Within SOGGA, ClHg₂N (P6₃/mmc, No. 194) is found to have a unit cell volume (16 atoms) of 419.3 Å³.
Within r²SCAN, F₄KMoNaO₂ (P4/nmm, No. 129) is found to have a unit cell volume (18 atoms) of 294.5 Å³ and a volume per atom of 16.36 Å³.
Co₂FeNb₂Sb₃ (R3m, No. 160) was studied in r²SCAN, where its unit cell volume (hexagonal axes) equals 468.5 Å³ and its number of formula units Z equals 3.
Within r2SCAN+rVV10, AgCa2SbSe4 (Cmmm) is found to have a unit cell volume (Z = 2) of 396.0 Å³.